Simulation summary

NaSr4 (P63/mmc, #194) was studied in DFT (r2SCAN), where its conventional cell volume equals 538.5 Å³ and its number of atoms in the cell equals 10.
Y6Ni2Cu (Immm) was studied in DFT (PBEsol), where its unit cell volume (36 atoms) equals 834.5 Å³.
Within DFT (r2SCAN), SrCeO3 (Pnma, #62) is found to have a unit cell volume (20 atoms) of 318.8 Å³.
KLiNb2O6 (R3, #146) was studied in DFT (PBEsol), where its unit cell volume (hexagonal axes) equals 371.9 Å³, its number of formula units Z equals 3 and its volume per atom equals 12.40 Å³.
calcite-type FeBO3 was studied in SevenNet-0 (machine-learned potential), where its unit cell volume (hexagonal axes) equals 279.3 Å³ and its number of atoms in the cell equals 30.
CdZn3SiO6 (R3m) was studied in DFT (PBEsol), where its volume of the unit cell (hexagonal axes) equals 375.4 Å³ and its number of atoms in the cell equals 33.
Ca3TiCAs2 (P-6m2, #187) was studied in SevenNet-l3i5 (machine-learned potential) (remark: not the ground state), where its unit cell volume (7 atoms) equals 159.7 Å³ and its volume per atom equals 22.82 Å³.
Co4GaSe8 (F-43m) was studied in DFT (PBEsol), where its volume of the unit cell equals 991.7 Å³ and its number of atoms in the cell equals 52.